Computed values

Crystal & Space group & Case & Method & Largest atomic magnetic moment from PBEsol+U+V [Bohr magnetons] \\
\hline
orthorhombic yttrium orthocobaltite & Pnma & element: Co & PBEsol+U+V (U and V by linear response) & 0.00 \\
tetragonal ClCoO$_3$Sr$_2$ & I4mm & element: Co & PBEsol+U+V (U and V by linear response) & 2.67 \\
monoclinic ordered Cs$_{0.5}$K$_{0.5}$FeS$_2$ & C2 & element: Fe & PBEsol+U+V (U and V by linear response) & 3.47 \\
CoHfF6 & P-1 & - & PBEsol+U+V (U and V by linear response) & 2.65 \\
rhombohedral CoF$_6$Ni & R$\bar{3}$ & element: Co & PBEsol+U+V (U and V by linear response) & 1.73 \\
monoclinic Fe$_7$Ge$_4$O$_{16}$ & P2/m & element: Fe & PBEsol+U+V (U and V by linear response) & 3.98 \\